Computed values

We ran r²SCAN+U on rhombohedral rubidium nickel palladium fluoride Rb5Ni2Pd3F15 (R-3m) and found that its ρ_calc is 5.13 g/cm^3 and its energy relative to the most stable decomposition products is 1 meV per atom.

We ran PBEsol on trigonal magnesium zinc selenide MgZnSe2 (P3m1) and found that its εs is 8.8.

When SrCd2Ga2 (I4/mmm) is calculated with LDA, the formation enthalpy is -0.41 eV/atom.

When tetragonal intermetallic Mo2CuAl5 (P-4m2) is calculated with r²SCAN, the formation enthalpy is -0.36 eV/atom.